DFT results

When YCd2NbO6 (space group R3) is calculated with SevenNet-l3i5+D3(BJ) (machine-learned potential), the elastic stiffness constant C44 is 54.35 GPa, the Hill-averaged Poisson ratio is 0.339, the vL (polycrystal) is 5.872 km s⁻¹, the transverse sound velocity vt of the polycrystalline aggregate is 2.899 km s⁻¹ and the Debye characteristic temperature from elastic data is 407.1 K.
We ran r²SCAN+U on La2ScTiO6 (space group P2_1/c) and found that its hull distance is 3 meV per atom and its crystal density is 5.98 g/cm^3.
We ran HSE06+BSE on scheelite-type BaMoO4 (space group I4_1/a) and found that its Eb^exc of the direct-exciton ground state is 2.031 eV, its energy of the first bright exciton is 3.871 eV and its index of refraction n at a wavelength of 589 nm accounting for electron-hole attraction is 1.950.
We ran r²SCAN on Sc4PtAg2In (space group R-3m) and found that its mean Bader charge on scandium atoms is 1.55 e, its mean Bader charge on platinum atoms is -2.47 e, its mean Bader charge on silver atoms is -1.28 e and its mean Bader charge on indium atoms is -1.17 e.
When phosphorus replacing sulfur in MgCdZn2S4 (space group I-4) is calculated with the study of a defect (r²SCAN+rVV10, along one configuration coordinate), the room-temperature spectral width of the acceptor emission is 0.38 eV and the HR factor of the defect is 13.1.
When the dilute limit of Co doping in cubic PtBi2 is calculated with r²SCAN+rVV10 (remark: it replaces Pt), the ΔH_sol at saturation is 0.85 eV and the change in volume on solute incorporation is -10.0 Å³ per solute atom.
When a fluorine interstitial in monoclinic Na3ScF6 is calculated with r²SCAN with HSE06 band edges, the (1+/0) level relative to the valence band maximum is 1.17 eV, the (1+/0) level's depth below the conduction band minimum is 8.16 eV, the (0/1-) level relative to the valence band maximum is 2.57 eV and the (0/1-) level's depth below the conduction band minimum is 6.76 eV.
We ran DFT-LDA on Sc2FeGa4Ge2 (space group I4/mmm) (remark: doubtful: it includes the strain energy of another functional's geometry) and found that its enthalpy of formation is -0.55 eV/atom.
We ran Boltzmann equation in r²SCAN on ZrO2 (space group P42/nmc) and found that its proportion of κL due to wave-like phonon tunnelling at 300 K (Boltzmann equation, r2SCAN) is 9.72 %, its κL,max/κL,min at 300 K (r2SCAN, BTE) is 1.40, its 300 K lattice thermal conductivity (LTC) in the lowest-κ direction from r2SCAN Boltzmann transport calculations is 3.93 W/(m·K), its mean phonon Γ/ω at 300 K (r2SCAN BTE) is 5.54 % and its Tr(κL)/3 (r2SCAN, T = 300 K) is 4.97 W/(m·K). Measurements on it find a thermal conductivity of 2.3 W/(m K) (TZP ceramic).
We ran HSE on holes in PrAgSn (space group P63mc) and found that its 900 K Seebeck coefficient when doped to 1e+18 carriers per cubic centimeter is -27 μV K⁻¹, its 900 K Seebeck coefficient when doped to 1e+19 carriers per cubic centimeter is -26 μV K⁻¹, its 900 K Seebeck coefficient when doped to 1e+20 carriers per cubic centimeter is -21 μV K⁻¹ and its 900 K Seebeck coefficient when doped to 1e+21 carriers per cubic centimeter is 36 μV K⁻¹.
When Mg2Pd3Al2 (space group R-3m) is calculated with r²SCAN, the minimum Pd–Al interatomic distance is 2.47 Å and the minimum Mg–Pd interatomic distance is 2.64 Å.
When Na4MgGe2Se6 (space group C2) is calculated with r²SCAN, the u_rms(Na) along a at 298 K is 0.157 Å, the Na rms displacement from equilibrium along b, ⟨u_b²⟩^(1/2), at 298 K is 0.162 Å, the r.m.s. amplitude of thermal vibration of Na along the c-axis at T = 298 K is 0.158 Å, the u_rms(Mg) along a at 298 K is 0.123 Å, the Mg rms displacement from equilibrium along b, ⟨u_b²⟩^(1/2), at 298 K is 0.121 Å and the r.m.s. amplitude of thermal vibration of Mg along the c-axis at T = 298 K is 0.135 Å.
When CaBeOsO5 (space group C2/c) is calculated with HSE, the max. abs. magnetic moment per Os atom (within atomic spheres) is 0.86 μ_B and the max. abs. magnetic moment per O atom (within atomic spheres) is 0.11 μ_B.
When WSi2(110)/PdS2 monolayer is calculated with r²SCAN+rVV10 with HSE06 band edges (remark: the sheet didn't stay whole; this method failed a lab check: a barrier's change between two contacts, against spectra), the electron injection barrier is 0.723 eV and the hole injection barrier is 1.514 eV.
When CsCu3O2 (space group P-3m1) is calculated with r²SCAN+U, the enthalpy of formation is -0.89 eV/atom.
We ran r²SCAN on Ce3NiPt2InSn2 (space group Amm2) and found that its principal EFG component Vzz at the Ni site is -2.53 ×10²¹ V/m², its asymmetry parameter of the electric field gradient at Ni is 0.87, its Ni NQCC (absolute value) is 9.90 MHz, its highest Ni NQR frequency is 5.53 MHz and its principal EFG component Vzz at the In site is 4.70 ×10²¹ V/m².
We ran PBE0@PBE on a two-dimensional (2D) nanosheet of Sn2SSe (+2.25% in-plane biaxial strain) and found that its theoretical smallest valence-to-conduction band gap at the same k-point is 2.037 eV.
We ran r²SCAN+U+rVV10 shifted to the HSE06 gap on RbCoSbCl6 (space group P312) and found that its photon energy hν at the 1 per micron onset of direct absorption is 3.47 eV, its theoretical absorption onset energy minus bandgap is 0.01 eV, its photon energy hν at the 10 per micron onset of direct absorption is 3.49 eV, its direct absorption coefficient at 589 nm is 0.00 per μm and its ideal solar conversion efficiency of a 0.5 micron thick PV cell without phonon-assisted absorption is 1.0 %.
When Rb3LaCl6 (space group R-3) is calculated with r²SCAN (remark: without LO-TO splitting), the highest Γ-point phonon frequency is 249 cm^-1.
We ran r²SCAN on ScCuZn (space group P-62m) and found that its minimum Cu–Zn interatomic distance is 2.48 Å and its minimum Sc–Cu interatomic distance is 2.74 Å.
When AlNbO4 (space group P2/c) (at T = 300 K) is calculated with r²SCAN, the force from third-order IFCs as % of that from second-order IFCs at classical thermal displacements is 12, the 100 × τ_4ph⁻¹/τ_total⁻¹ for heat-carrying modes is 3 and the percent of lattice heat conduction due to interband phonon tunneling is 5.
We ran MACE-MPA-0 (machine-learned potential) on Y2SiMoO8 (space group I-4) and found that its volume per atom is 12.1 Å^3/atom.
We ran HSE on MgCdHg2Se4 (space group I-42m) (uniaxial strain ∥ [100]: +1.6%, transverse dimensions constant) and found that its theoretical smallest valence-to-conduction band gap at the same k-point is 1.026 eV, its E(ε) − E(0) is 1.422 meV per atom and its longitudinal stress in uniaxial tension (+) or compression (−) is 0.991 GPa.
When BiSb3S6 (space group P2_1/m) is calculated with the study of doping limits (r²SCAN+rVV10, against HSE06's band edges), the n-type doping limit below the conduction band minimum is 0.30 eV.
When Ra2ZrSnO6 (space group Fm-3m) (-1% biaxial strain in the (001) plane) is calculated with r²SCAN (remark: without LO-TO splitting), the highest Γ-point phonon frequency is 752 cm^-1.
When BaF3 (space group Pmmn) is calculated with r²SCAN, the hull distance is 13 meV per atom, the E_coh is 4.31 eV/atom and the crystal density is 4.84 g/cm^3.
We ran rVV10 on SiGeS2Se2 (space group P2_1) and found that its effective mass of electrons is 0.80 m0.
When Pt2FeAl (space group I4/mmm) is calculated with r²SCAN, the density of states at the Fermi level with spin-orbit coupling is 0.35 per eV per atom and the cohesive energy including spin-orbit coupling is 5.29 eV/atom.
We ran r²SCAN+rVV10 on FrCuPuTe3 (space group Cmcm) and found that its enthalpy of formation is -1.01 eV/atom.
We ran r²SCAN+rVV10 on C13H14BrNO4 (space group C2) and found that its C 2p orbital occupancy per atom is 2.8, its C 2p-band center vs. VBM (occupied states) is -4.68 eV, its H 1s orbital occupancy per atom is 0.7, its H 1s-band center vs. VBM (occupied states) is -5.10 eV, its O 2p orbital occupancy per atom is 4.5 and its O 2p-band center vs. VBM (occupied states) is -3.59 eV.
We ran r²SCAN+U+rVV10 on K6NiBr8 (space group Fm-3m) and found that its hull distance is 38 meV per atom and its crystal density is 2.92 g/cm^3.
When V3Ir2 (space group Fmmm) is calculated with r²SCAN, the volume per atom is 13.7 Å^3/atom.